Computed values

BaIn2Se4 (I422) by r2SCAN+rVV10 → vibrational free energy (50 K) 21 meV/atom, vibrational free energy (100 K) 14 meV/atom, vibrational free energy (200 K) -13 meV/atom, vibrational free energy (298 K) -52 meV/atom, vibrational free energy (600 K) -215 meV/atom, vibrational free energy (1000 K) -492 meV/atom
YIr2Al2 (I4/mmm) by DFT-r2SCAN → energy of formation -0.95 eV per atom
rhombohedral Ti₃VTe₆ (R3̄) by r2SCAN+rVV10 → log moment slope with log volume 1.66, hydrostatic bulk modulus 45.6 GPa
tetragonal Ba₅Mg₃ (P4/mmm) by DFT-r2SCAN → log moment slope with log volume 0.94, hydrostatic bulk modulus 12.7 GPa
orthorhombic Sr₂CaP₂ (Cmc2₁) by r2SCAN+rVV10 → electron mass (along a) 0.26 m_e, electron mass (along c) 0.75 m_e, electron mass (along b) 0.82 m_e
ZrPd6Al (P4/mmm) by DFT-r2SCAN → states at the Fermi level per eV per atom of its element (Zr 4d) 0.23, states at the Fermi level per eV per atom of its element (Pd 4d) 0.24, states at the Fermi level per eV per atom of its element (Al 3p) 0.11
cubic BaTaO₃ (Pm3̄m) by DFT-PBEsol → energy of formation -2.99 eV per atom
monoclinic Au₅Ag₂Cu (C2/m), neutral gold-site vacancy (V_Au) (next to 8 Au and 4 Cu), supercell size: 32 atoms by DFT-PBEsol → density of states within about 0.4 eV of the Fermi level 0.284 states/eV per atom
trigonal Ca₆N₃H₂Br (P3̄m1) by diffusion Monte Carlo on cohesion (with LDA's fixed nodes, against r2SCAN) → correction by diffusion Monte Carlo to the cohesive energy -0.17 eV per atom
TiSnO4 (I41md), interstitial H by DFT-HSE06 (remark: further charges may be stable) → transition level above valence band (+1/0) 3.17 eV, transition level below conduction band (+1/0) 0.27 eV
CdCl2-type CdBr2 (R-3m), electrons by HSE06 with spin–orbit coupling → Seebeck coefficient at 600 K (doping 1e+18 per cm³) -420 μV/K, Seebeck coefficient at 600 K (doping 1e+19 per cm³) -229 μV/K, Seebeck coefficient at 600 K (doping 1e+20 per cm³) -79 μV/K
trigonal CaLaZn₂As₂ (P3̄m1) by PET-OMat-S (machine-learned potential) → bulk modulus 54 GPa
orthorhombic Ti₄InC (Cmcm) by DFT-r2SCAN → electrons per atom (filled shells, C 2p) 3.4, band centre from the Fermi level (filled shells, C 2p) -3.72 eV
triclinic K₂Mn(SeO₄)₂·2H₂O (P1̄) by r2SCAN+U → rms displacement at 298 K (H, a) 0.187 Å, rms displacement at 298 K (H, b) 0.214 Å, rms displacement at 298 K (H, c) 0.185 Å, rms displacement at 298 K (Se, a) 0.098 Å, rms displacement at 298 K (Se, b) 0.121 Å, rms displacement at 298 K (Se, c) 0.126 Å
maslovite (BiPtTe), (110) surface plane, top layer half a layer of Te, then BiPt₂Te by r2SCAN+rVV10 → work function 4.83 eV
monoclinic Bi₃AsTe₂ (C2/c) by r2SCAN+rVV10 → states at Fermi level with spin-orbit coupling 0.37 per eV per atom
Y2Ga2Al3 (C2/m) by DFT-r2SCAN → shear modulus 55.5 GPa, Young's modulus 136 GPa, Poisson ratio 0.22, density 4.73 g/cm³, hydrostatic bulk modulus 82.1 GPa, universal anisotropy index 0.34
tetragonal Fe₃Zn₄ (I4/mmm), double counting: fixed, bands: r2scan, kelvin: 600 by r2SCAN+DMFT at 600 K with a fixed double counting → magnetic ions' share of the states at the poorer edge of the gap by DMFT, taken as 0 if there is no gap or a wide band sets it 0.00 %, mean lasting moment of the Fe atoms by DMFT 1.51 μB
Mo3Al2Si4 (C2) by DFT-r2SCAN → nearest neighbours (Mo–Si) 2.52 Å, nearest neighbours (Si–Si) 2.54 Å, nearest neighbours (Al–Si) 2.55 Å
orthorhombic Rb₂Pu₂Br₇ (Cmmm) by r2SCAN+U → electrons per atom (filled shells, Rb 4p) 6.0, band centre from the Fermi level (filled shells, Rb 4p) -12.47 eV, electrons per atom (filled shells, Pu 6d) 1.5, electrons per atom (filled shells, Pu 5f) 5.6, band centre from the Fermi level (filled shells, Pu 5f) -1.39 eV, electrons per atom (filled shells, Br 4p) 5.5
monoclinic Mg₆Y₃ScCo₄ (Cm) by r2SCAN+rVV10 → volume 20.7 Å³ per atom
trigonal Na₃Mo(PO₄)₂ (P3̄m1) by r2SCAN+U shifted to the HSE06 gap → onset of direct absorption at 1 per μm 4.03 eV, calculated onset above band gap 0.47 eV, onset of direct absorption at 10 per μm 4.19 eV, direct absorption at 589 nm 0.00 per μm, efficiency of an ideal solar cell 0.5 μm thick by direct absorption 0.1 %
Ba3Ti2S7 (I4/mmm), (101) surface, ending in half a plane of Ba over S by DFT-r2SCAN → tensile surface stress averaged over directions 0.5 N/m
tetragonal Al₂BP₃ (I4̄m2), +2.25% shear deformation between [001] and [110] by PET-OMat-S (machine-learned potential) → mean lattice thermal conductivity at 300 K 42.72 W/(m K), lattice thermal conductivity across the c axis at 300 K 46.97 W/(m K), mean lattice thermal conductivity at 300 K with a single isotope of each element 43.06 W/(m K)